DFT results

r2SCAN+rVV10 gives Cu(111) [Fm-3m] with a ScB₂(10-11) [P6/mmm] overlayer a work of separation of 3.14 J/m², a shortest distance across of 2.11 Å and a contact potential of -1.12 eV. r2SCAN+rVV10 predicts that CuAu₃(100) [Pm-3m] with a ThGe(100) [Fm-3m] overlayer has a work of separation of 2.65 J/m², a shortest distance across of 2.52 Å and a contact potential of -0.999 eV. r2SCAN+rVV10 gives SiGe(110) [F-43m] with a RbLaO₂(10-14) [R-3m] overlayer a work of separation of 0.86 J/m², a shortest distance across of 1.62 Å and an interface dipole of -2.40 eV. r2SCAN+rVV10 gives SiTe₂(10-10) [P-3m1] with a Cu(111) [Fm-3m] overlayer, fit 4 a work of separation of 1.29 J/m² and a shortest distance across of 2.37 Å. r2SCAN+rVV10 predicts that Ga(010) in contact with TiN(001) has a work of separation of 1.20 J/m², a work of adhesion (at most twice the metal's surface energy) of 1.20 J/m², a contact angle of 95 degrees and a spacing of 2.66 Å. r2SCAN+rVV10 gives I4/mmm Ba2ZnN2(101) on P-1 Fe3Al2Si3(001) a work of separation of 2.30 J/m², a shortest distance across of 1.78 Å and an interface dipole of -4.00 eV. r2SCAN+rVV10 predicts that GeTe(100) [Fm-3m] with a Ti₃Al(10-10) [P6₃/mmc] overlayer, fit 2 (remark: this method failed a lab check: work of separation) has a work of separation of 2.68 J/m². r2SCAN+rVV10 predicts that HgCdTe₂(001) [P-4m2] [zincblende (100)] with a V(100) [Im-3m] overlayer (remark: this method failed a lab check: work of separation) has a work of separation of 2.10 J/m². r2SCAN+rVV10 predicts that Fm-3m TaC(100) on P-6m2 MoP(10-10) has a work of separation of 2.36 J/m², a shortest distance across of 1.83 Å and a contact potential of -1.75 eV. r2SCAN+rVV10 gives Pm-3m MgPd(110) on P21/c Ca3WO6(010) (remark: this method failed a lab check: work of separation) a work of separation of 1.37 J/m². r2SCAN+rVV10 gives AlGaAs₂(112) [P-4m2] [zincblende (110)] with a Cu₃TaSe₄(110) [P-43m] overlayer a work of separation of 0.826 J/m², a shortest distance across of 2.31 Å and an interface dipole of -0.480 eV. r2SCAN+rVV10 predicts that AlInAs₂(112) [P-4m2] [zincblende (110)] with an InSb(110) [F-43m] overlayer has a work of separation of 0.66 J/m², a shortest distance across of 2.66 Å and an interface dipole of -0.23 eV.